- AgAl4Se7 in Pmn2_1: r2SCAN+rVV10 magnetic moment per atom 0.08 Bohr magnetons per atom
- La4Ni3Ge in Pmm2: DFT (r2SCAN) unscreened plasma energy of the conduction electrons 2.31 eV, smallest eigenvalue of the unscreened plasma frequency tensor 1.83 eV, lowest-energy plasmon 11.65 eV, solar absorptance at zero transmittance 44 %, VLT (10 nm film) 22 %, hyperbolic bandwidth 0.00 eV
- Mg2Al3CrS8 in R-3m: DFT (r2SCAN) paramagnetic Curie temperature θ_p -25 K
- NiIr3 in Pmmm: DFT (r2SCAN) magnetic moment per atom 0.00 Bohr magnetons per atom
- Nb4Ru7Ge6 in Im-3m: DFT (r2SCAN) magnitude of e²qQ/h at the Ge site 1.72 MHz, highest NQR transition frequency for Ge 0.287 MHz
- SnGeSeTe in R3m: hybrid DFT (HSE06) volume 27.7 Å³ per atom
- Ca3IrSn3 in C2/m: DFT (r2SCAN) mean atoms-in-molecules (AIM) basin volume for Ca 15.2 Å^3, mean atoms-in-molecules (AIM) basin volume for Ir 31.4 Å^3, mean atoms-in-molecules (AIM) basin volume for Sn 36.6 Å^3
- LuIn(BO3)2 in R-3: r2SCAN+SOC band gap E_g including spin-orbit coupling (r2SCAN) 4.47 eV